DFT results

When Ag4Zn4In (I4/mmm) is calculated with DFT (r2SCAN), the convex hull distance ΔE_hull is 64 meV per atom, the cohesive energy (E_coh) is 2.19 eV atom⁻¹, the total DOS at the Fermi energy is 0.25 per eV per atom, the γ_band is 5.22 mJ/(mol K²) and the density ρ is 9.06 g/cm³.

When Co6 Sc1 Sn6 (P6/mmm) is calculated with DFT (r2SCAN), the convex hull distance ΔE_hull is 90 meV per atom, the cohesive energy (E_coh) is 4.02 eV atom⁻¹, the total DOS at the Fermi energy is 0.58 per eV per atom, the γ_band is 17.7 mJ/(mol K²), the density ρ is 8.70 g/cm³ and the formation energy with SOC is -0.020 eV atom⁻¹.